Computed values

r2SCAN, with a whole hole gives Ti2NCl2 in P-3m1 a N K-edge XANES first-peak cross section (full core hole) of 1.987 Mb, a position of the lowest-energy peak in the nitrogen K-edge X-ray absorption spectrum calculated with a full 1s core hole of 398.92 eV, an energy of the first inflection in the nitrogen K-edge XANES in the full core-hole (FCH) approximation of 398.4 eV and a N K-edge XANES main peak position with a full core hole of 400.9 eV.